Computed values

Ni4Cu2Si7 in C2/m by r2SCAN → elastic constant (C46) -15.4 GPa
Ti3Co2Si3 in Cmcm by r2SCAN → elastic constant (C44) 100 GPa, elastic constant (C55) 121 GPa, elastic constant (C66) 114 GPa